Computed values

With PBE+D3(BJ), we obtain for ice VIII (H₂O) a cell volume of 151.8 Å³ and a number of atoms in the cell of 24.

With SG4, we obtain for ZrNi2Si2 [Fmmm] a cell volume (Z = 4) of 268.3 Å³.